Calculated properties

Q: What does r²SCAN give for Nb2RhAu [P4/mmm]?
A: The quadrupole asymmetry parameter for niobium is 0.00, the electric field gradient V_zz at Rh is 1.80 ×10²¹ V/m² and the quadrupole asymmetry parameter for rhodium is 0.00.

Q: What does r²SCAN give for Mg12PdCu6 [Im-3]?
A: The quadrupole asymmetry parameter for copper is 0.54, the Cu quadrupolar coupling magnitude is 8.46 MHz and the highest pure quadrupole resonance frequency of copper is 4.43 MHz.